Computed values

r²SCAN gives Sc3CoRu2Ga3 (P-62m) a Sc 3d orbital occupancy per atom of 1.8, a mean energy of the filled scandium 3d states measured from the Fermi level of -2.07 eV, a Co 3d orbital occupancy per atom of 7.9, a mean energy of the filled cobalt 3d states measured from the Fermi level of -1.60 eV, a Ru 4d orbital occupancy per atom of 7.6 and a mean energy of the filled ruthenium 4d states measured from the Fermi level of -2.03 eV. GGA-PBEsol gives Hf2AuAl (I4/mmm) a θD from elastic constants of 230.3 K. r²SCAN gives MnFeAlS4 (P4_122) an E_f of -0.9 eV/atom. r²SCAN+rVV10 predicts that melt-quenched amorphous aluminum magnesium oxynitride (Mg/(Al+Mg) = 0.32, N/(N+O) = 0.17) (remark: a learned potential made the glass) has a material density of 2.97 g cm⁻³.